With HSE06, we obtain for In2Rh (Fm-3m) a unit cell volume of 252.2 Å³, a number of formula units Z of 4 and a volume per atom of 21.02 Å³.
With r2SCAN, we obtain for Ga2ZnO2 (Pbca) a unit cell volume (Z = 4) of 325.6 Å³.
With BLYP, we obtain for CaIrO3 (Cmcm) a unit cell volume of 240.6 Å³ and a number of atoms in the cell of 20.
With AM05, we obtain for Pt2RhGe2 (P-3m1) a unit cell volume (Z = 1) of 80.92 Å³ and a volume per atom of 16.18 Å³.
With MACE-MPA-0 (machine-learned potential), we obtain for In4NPSb2 (R3m) a unit cell volume (hexagonal axes, Z = 3) of 669.0 Å³ and a volume per atom of 27.87 Å³.
Calculations on Pd2Co5Fe (P3m1) with MACE-MPA-0 (machine-learned potential) yield a unit cell volume of 99.00 Å³ and a number of formula units Z of 1.
With PET-OMat-S (machine-learned potential), we obtain for GePb3C3Sn (Amm2) a unit cell volume of 347.2 Å³ and a number of atoms in the cell of 16.
Calculations on SnHf3O8 (P-1) with r2SCAN yield a unit cell volume (Z = 2) of 278.2 Å³ and a volume per atom of 11.59 Å³.
Calculations on Ag2SiS3 (P21/c) with r2SCAN yield a unit cell volume of 515.5 Å³ and a number of formula units Z of 4.
Calculations on rock-salt CsI with LDA yield a unit cell volume (Z = 4) of 417.0 Å³.
With PET-OMat-S (machine-learned potential), we obtain for Al2CuAg (R3m) a unit cell volume (hexagonal axes) of 186.0 Å³ and a number of formula units Z of 3.
With WC, we obtain for SnGe2S3 (Immm) a unit cell volume (12 atoms) of 254.4 Å³ and a volume per atom of 21.20 Å³.
Calculations on Er3Fe7C2 (P63/mmc) with PBE yield a unit cell volume of 313.9 Å³, a number of formula units Z of 2 and a volume per atom of 13.08 Å³.
Calculations on 2H-GaCuO2 with PBE yield a unit cell volume (Z = 2) of 92.49 Å³.
Calculations on Hf4ScP5 (R-3m) with r2SCAN yield a unit cell volume (hexagonal axes) of 539.7 Å³, a number of atoms in the cell of 30 and a volume per atom of 17.99 Å³.
With CHGNet 0.3.0 (machine-learned potential), we obtain for AlGaN2 (R3m) a unit cell volume (hexagonal axes) of 133.9 Å³ and a number of formula units Z of 3.